According to r²SCAN, monoclinic Au4Mn2Pd3 [No. 12] has an E_hull of 34 meV/atom, an atomisation energy per atom of 3.93 eV atom⁻¹, a total DOS at the Fermi energy of 0.28 per eV per atom, a band value of the electronic specific heat coefficient of 6.03 mJ/(mol K²), a ρ of 14 g cm⁻³ and a formation energy per atom including spin-orbit coupling of -0.327 eV atom⁻¹.